Task: estimate the r2SCAN meta-GGA result for ZrMnCoPt (F4̄3m).
Answer: volume of the conventional unit cell 254.7 Å³ and number of atoms in the cell 16

Task: estimate the PET-OMAD-S (machine-learned potential) result for In₂VPO₈ (Amm2).
Answer: volume of the conventional unit cell (Z = 2) 309.4 Å³ and volume per atom 12.89 Å³

Q: What does SCAN give for TiWSi₄ (Amm2)?
A: The volume of the conventional unit cell (Z = 2) is 165.4 Å³.

Q: What does DFT (PBEsol) give for Sn₃Ge₃N₈ (Pm)?
A: The volume of the conventional unit cell is 201.2 Å³ and the number of formula units Z is 1.

Q: What does r2SCAN meta-GGA give for Sc₂InS (P6₃/mmc)?
A: The volume of the conventional unit cell (8 atoms) is 167.6 Å³.

Q: What does DFT (PBEsol) give for Au₂PSe₄ (I4̄2m)?
A: The volume of the conventional unit cell (14 atoms) is 339.9 Å³ and the volume per atom is 24.28 Å³.

Q: What does r2SCAN meta-GGA give for Pd₃Pt₂AuIn₆ (Immm)?
A: The volume of the conventional unit cell is 429.4 Å³, the number of formula units Z is 2 and the volume per atom is 17.89 Å³.

Task: estimate the r2SCAN meta-GGA result for YZrIrO₆ (Pca2₁).
Answer: volume of the conventional unit cell (Z = 4) 431.6 Å³

Q: What does MACE-MPA-0 (machine-learned potential) give for Mg₂CdZnS₄ (Pm)?
A: The volume of the conventional unit cell (8 atoms) is 185.2 Å³ and the volume per atom is 23.15 Å³.

Task: estimate the r2SCAN meta-GGA result for Hf₂Nb₃Cu₂ (I4/mmm).
Answer: volume of the conventional unit cell (Z = 2) 241.9 Å³

Q: What does BLYP give for TlCuTiN2 (P-4m2)?
A: The volume of the conventional unit cell (5 atoms) is 89.67 Å³.

Q: What does DFT (PBEsol) give for Ta₅VN₆ (P6̄)?
A: The volume of the conventional unit cell (Z = 1) is 130.5 Å³ and the volume per atom is 10.88 Å³.

Task: estimate the r2SCAN meta-GGA result for GaInAs₂ (R3̄m).
Answer: volume of the conventional unit cell (hexagonal axes) 251.1 Å³ and number of formula units Z 3

Task: estimate the PET-MAD-S 1.6 (machine-learned potential) result for ScF₃ (Pm3̄m).
Answer: volume of the conventional unit cell (Z = 1) 65.47 Å³ and volume per atom 16.37 Å³

Q: What does PBE+D3(BJ) give for 3R-MoSe₂ (R3m)?
A: The volume of the conventional unit cell (hexagonal axes) is 177.3 Å³ and the number of atoms in the cell is 9.

Task: estimate the r2SCAN+rVV10 result for AgGaHfS₄ (Imma).
Answer: volume of the conventional unit cell 578.5 Å³, number of atoms in the cell 28 and volume per atom 20.66 Å³

Q: What does r2SCAN meta-GGA give for Sc₄RhAg₂In (R3̄m)?
A: The volume of the conventional unit cell (hexagonal axes, 24 atoms) is 471.4 Å³ and the volume per atom is 19.64 Å³.

Q: What does r2SCAN+SOC give for Pd₂In₃ (P3̄m1)?
A: The volume of the conventional unit cell is 99.74 Å³ and the number of formula units Z is 1.

Task: estimate the r2SCAN meta-GGA result for Ba₃SiO (Pm3̄m).
Answer: volume of the conventional unit cell 154.0 Å³ and number of atoms in the cell 5

Q: What does r2SCAN meta-GGA give for Mo₃MnAl₂C₂ (P3m1)?
A: The volume of the conventional unit cell (Z = 1) is 102.1 Å³ and the volume per atom is 12.76 Å³.

Task: estimate the r2SCAN+rVV10 result for 2H-VTe2 (P63/mmc).
Answer: volume of the conventional unit cell (6 atoms) 157.1 Å³

Task: estimate the r2SCAN meta-GGA result for ScP₃O₈F₂ (P1).
Answer: volume of the conventional unit cell (14 atoms) 196.3 Å³

Q: What does r2SCAN meta-GGA give for MgBeC (P4/nmm)?
A: The volume of the conventional unit cell (6 atoms) is 54.36 Å³.

Q: What does r2SCAN meta-GGA give for Sr3Zn2P4 (C2/m)?
A: The volume of the conventional unit cell is 412.0 Å³ and the number of atoms in the cell is 18.

Q: What does r2SCAN+rVV10 give for Al2Te2Se (Imm2)?
A: The volume of the conventional unit cell is 298.6 Å³ and the number of formula units Z is 2.

Q: What does EAM (force field) give for cubic Laves phase MgCu₂?
A: The volume of the conventional unit cell (24 atoms) is 365.0 Å³ and the volume per atom is 15.21 Å³.

Task: estimate the PET-OMAD-S (machine-learned potential) result for W₂N (P6₃/mmc).
Answer: volume of the conventional unit cell 71.70 Å³ and number of atoms in the cell 6

Task: estimate the r2SCAN+rVV10 result for AgIn₂AsSe₂ (I4̄m2).
Answer: volume of the conventional unit cell (12 atoms) 334.1 Å³

Task: estimate the r2SCAN meta-GGA result for NbVO₄ (Pmc2₁).
Answer: volume of the conventional unit cell 146.4 Å³ and number of formula units Z 2

Q: What does r2SCAN+rVV10 give for Ba₂MgZnAs₄ (I4̄m2)?
A: The volume of the conventional unit cell is 407.4 Å³ and the number of formula units Z is 2.

Task: estimate the PET-MAD-S 1.6+D3(BJ) (machine-learned potential) result for YTaO₄ (P4̄m2).
Answer: volume of the conventional unit cell 67.47 Å³ and number of formula units Z 1

Q: What does DFT (PBEsol) give for Sr₃MnN₃ (P6₃/m)?
A: The volume of the conventional unit cell is 259.0 Å³ and the number of atoms in the cell is 14.